Simulation summary

Formula & Symmetry & Functional & Result \\
\hline
tetragonal Cu2Hf2P2SiSn & No. 115 & SevenNet-0 (machine-learned potential) & cell volume V (8 atoms) 129.9 Å³; volume per atom 16.24 Å³ \\
tetragonal O2Sc2Sn & No. 139 & rVV10 & cell volume V (Z = 2) 175.0 Å³ \\